Simulation summary

1. hexagonal Mg2Ni: r²SCAN bare conduction-electron plasma energy Ep 4.05 eV, lowest unscreened intraband plasma energy over electric-field directions 3.67 eV, quasi-static Q_LSPR (−ε1/ε2) at 633 nm 0.08, solar absorptivity of the opaque material 33 %, light transmittance τv of a 10 nm layer 21 %, mean imaginary dielectric constant ε₂ due to interband transitions at wavelengths of 800 to 2500 nm 29